First-principles data

When boron hopping between interstitial positions in β-Ga₂O₃ (q = +3) is calculated with HSE (remark: this method missed its lab check), the migration barrier (along [0 1 0]) is 1.19 eV.
When cobalt hopping between interstitial positions in bulk 2H-WSe₂ (q = +1, unpaired electrons: 2) is calculated with RPA+ on r2SCAN's orbitals (remark: this method missed its lab check), the migration barrier (within the (0 0 1) plane) is 0.65 eV.
We ran HSE on diffusion of the Y_Ti-V_Ti complex in anatase TiO₂ [#141] (q = -5) (remark: The guest and the vacancy have formal charges of one sign, so they may repel, and be kept together only by the definition) and found that its migration barrier (along [0 1 0]) is 2.26 eV and its top of the highest hop in which the guest moves is 1.97 eV.
When potassium hopping between interstitial positions in tetragonal SnO [#129] (q = +1) is calculated with HSE, the migration barrier (within the (0 0 1) plane) is 0.39 eV.
When sulfur hopping between interstitial positions in zincblende AlAs (q = 0) is calculated with RPA+ on r2SCAN's orbitals, the migration barrier (in all three dimensions) is 0.90 eV.
We ran HSE on cobalt hopping between interstitial positions in wurtzite AlN (q = +1, unpaired electrons: 2) (remark: this method missed its lab check) and found that its migration barrier (within the (0 0 1) plane) is 1.60 eV.
When zinc vacancy migration in ZnSiO₃ ilmenite (ion charge: 2, path: the easiest) is calculated with HSE06 on a learned potential's paths, the migration barrier is 0.45 eV.
When Mg migration by the vacancy mechanism in MgHfO3 [R3c] (charge: 2, path: the easiest) is calculated with HSE06 on a learned potential's paths, the migration barrier is 2.88 eV.
We ran r²SCAN on potassium hopping between interstitial positions in diamond-cubic Ge (q = +1) and found that its migration barrier (in all three dimensions) is 1.36 eV.
When Si migration by the interstitial mechanism in YF3 [Pnma] (orthorhombic, charge +4) is calculated with r²SCAN (remark: 1 of the search's elastic bands or relaxations gave no result, which could hide a lower path), the migration barrier (along [0 1 0]) is 2.35 eV and the upper bound on the migration barrier (in all three dimensions) is 2.64 eV.
We ran r2SCAN on a learned potential's paths on N migration by the vacancy mechanism in Ti7MoN8 [Fm-3m] (path: the easiest) and found that its migration barrier is 3.48 eV.
We ran r²SCAN on calcium hopping between interstitial positions in wurtzite ZnO (q = +2) (remark: In r2SCAN a form with the displaced host atom further from the guest, or the host further rearranged, lies up to 0.3 eV below the lowest compact form; this method missed its lab check) and found that its migration barrier (within the (0 0 1) plane) is 0.43 eV.
We ran RPA+ on HSE06's orbitals on molybdenum hopping between interstitial positions in 3C-SiC (q = +1, unpaired electrons: 1) (remark: this method missed its lab check) and found that its migration barrier (in all three dimensions) is 2.04 eV.
When diffusion of the Ge_B-V_B complex in zincblende BAs [#216] (q = -2) is calculated with r²SCAN, the migration barrier (in all three dimensions) is 3.82 eV and the top of the highest hop in which the guest moves is 1.89 eV.
When La migration by the vacancy mechanism in La2O3 (hexagonal, charge -3) is calculated with HSE (remark: not checked against measurements), the migration barrier (one hop, over the second shortest distance, 3.85 Å) is 1.69 eV.
When sodium hopping between interstitial positions in rocksalt MgO (q = +1) is calculated with RPA+ on r2SCAN's orbitals (remark: this method missed its lab check), the migration barrier (in all three dimensions) is 0.33 eV.
We ran r²SCAN on antimony hopping between interstitial positions in wurtzite GaN (q = -1) (remark: In r2SCAN a form with the displaced host atom further from the guest, or the host further rearranged, lies up to 0.3 eV below the lowest compact form; this method missed its lab check) and found that its migration barrier (within the (0 0 1) plane) is 2.16 eV.
When oxygen vacancy migration in bixbyite Y₂O₃ (q = +2) is calculated with CCSD(T) embedded in RPA+ (remark: not checked against measurements), the migration barrier (one hop, over the shortest distance, 2.92 Å) is 1.01 eV.
We ran RPA+ on HSE06's orbitals on Cl migration by the interstitial mechanism in In2O3 (bixbyite, charge +1) (remark: this method missed its lab check) and found that its migration barrier (in all three dimensions) is 1.52 eV.
We ran r²SCAN on Fe migration by the interstitial mechanism in Y3Al5O12 (garnet, charge +3, unpaired electrons: 5) (remark: this method missed its lab check) and found that its migration barrier (in all three dimensions) is 0.91 eV.
When Ga migration by the vacancy mechanism in Si (diamond-cubic, on Si's site, paired with a vacancy of Si, charge -1, unpaired electrons: 2) is calculated with RPA+ on HSE06's orbitals (remark: HSE06's gap at that k-point is only 0.30 eV in one structure, and the RPA is unsure at small gaps; The program warned of gap_may_close and lost_moment; this method missed its lab check), the migration barrier (in all three dimensions) is 1.24 eV.
When N migration by the interstitial mechanism in WS2 (bulk 2H, charge 0, unpaired electrons: 1) is calculated with CCSD(T) embedded in RPA+ (remark: The program warned of gap_may_close and lost_moment; this method missed its lab check), the migration barrier (within the (0 0 1) plane) is 2.86 eV.
We ran HSE on diffusion of the S_O-V_O complex in α-quartz GeO₂ (q = 0) (remark: The program warned of excitonic_instability at the lowest form or on the highest hop, so an electronic state may not be the lowest; At the highest saddle the closed shell isn't the lowest electronic state; this method missed its lab check) and found that its migration barrier (along [0 0 1]) is 3.69 eV.
When indium hopping between interstitial positions in zincblende CdTe (q = +1) is calculated with HSE (remark: this method missed its lab check), the migration barrier (in all three dimensions) is 0.81 eV.